r2SCAN run on In5Ag15Gd4 in Cm (remark: the magnetic order is undecided) finished: net magnetic moment per formula unit = 29.38 μB
r2SCAN run on Co2Pr2B2Cl in P-4m2 (remark: 4f moments left out) finished: net magnetic moment = 0.00 μB per formula unit
r2SCAN run on wurtzite-derived ZnSiN2 finished: magnetic moment = 0.00 μB per formula unit
r2SCAN run on Cu3MoTi4 in P4/mmm (remark: other calculations of this phase find no net moment) finished: total spin moment per formula unit = 2.23 μB
HISS run on MnBiS2Br in C2/m (remark: not the ground state) finished: total magnetic moment per formula unit = 5.0 μB
r2SCAN run on Sc6Y2O in I4/mmm (remark: the magnetic order is undecided) finished: total magnetic moment per formula unit = 0.00 μB
WC run on ZnNiFe2P in P4/mmm (remark: not the ground state) finished: net magnetic moment = 4.10 μB/formula unit
r2SCAN run on GaZn3Nd4 in R-3m (remark: 4f moments left out) finished: magnetic moment per formula unit = 0.00 μB
r2SCAN run on Ga5As3Te3 in P31m finished: magnetic moment per formula unit = 0.00 μB
r2SCAN run on CoNi5Se8 in F-43m finished: magnetic moment = 0.23 μB/formula unit
r2SCAN+U run on Ca3MgMnO6 in R-3c finished: total spin moment = 0.00 μB per formula unit
r2SCAN+U+rVV10 run on C6H12MnO14P2 in P-1 finished: net moment per formula unit = 5.00 μB